Simulation summary

crystal  space group  functional  root-mean-square displacement of Ti along one axis at 298 K [Å]  root-mean-square displacement of Bi along one axis at 298 K [Å]
Ti₂Bi  I4/mmm  r²SCAN  0.088  0.082